DFT results

When F on Te's site in Sr2TeF2 (space group I4/mmm) is calculated with r2SCAN with HSE06 band edges, the emission bandwidth at 300 K for hole capture by a center of charge 0 is 0.48 eV.